- monoclinic Cl₃La₃Os in P2₁/m: r2SCAN+rVV10 ħω_p 0.63 eV, rms electron group velocity at EF 2.27 ×10⁵ m/s, electrical resistivity times electron MFP 310 ×10⁻¹⁶ Ω m², lowest free-carrier plasma energy 0.22 eV, highest plasma frequency ωp in any direction 1.03 eV, ρλ product along the best axis 123 ×10⁻¹⁶ Ω m²
- orthorhombic KAgCmTe₃ in Cmcm: r2SCAN+rVV10 mean K Bader volume 21.8 Å3, mean Ag Bader volume 22.6 Å3, mean atomic basin volume of curium from Bader analysis 21.4 Å3, mean Te Bader volume 42.8 Å3
- orthorhombic CHf₃N in Fddd: Meep, on r2SCAN polarization extinction ratio (PER) of the wire grid at 193 nm 33.1 dB, transmission of the wire grid at 193 nm 27 %
- TiSi on InGaAs2(110): r²SCAN interfacial energy per unit area (γ_int) 0.671 J/m2
- tetragonal AlAs₂In₂N in I4̄m2: r²SCAN cell volume per atom 21.8 Å³ per atom
- rhombohedral In₁₀MgS₈Se₈ in R3̄m: HSE theoretical Eg (direct) 1.06 eV
- Be6S5O in P31m, +1.6% biaxial strain in the (0001) plane, other dimensions held: HSE theoretical lowest direct band-gap energy E_dir 4.963 eV
- orthorhombic AuNaO₂ in Cmcm: HSE06 with spin-orbit coupling signed inversion gap at the HSE06 level (positive if normal, negative if inverted) 3.77 eV, Eg (HSE06+SOC) 2.86 eV, topologically nontrivial band gap calculated with HSE06 0.00 eV